Simulation summary

crystal & space group & system & method & thermoelectric power at room temperature and a carrier density of 1e+18 cm⁻³ [μV K⁻¹] & thermoelectric power at room temperature and a carrier density of 1e+19 cm⁻³ [μV K⁻¹] & thermoelectric power at room temperature and a carrier density of 1e+20 cm⁻³ [μV K⁻¹] & thermoelectric power at room temperature and a carrier density of 1e+21 cm⁻³ [μV K⁻¹] \\
\hline
CaHf(BO₃)₂ & R3̄, No. 148 & CB electrons & HSE06 + SOC & -649 & -451 & -257 & -96 \\